compound & symmetry & theory & unit-cell volume [Å³] & number of atoms in the cell & volume per atom [Å³] \\
\hline
Cd & Fm-3m & PBE+SOC & 88.85 & 4 & 22.21 \\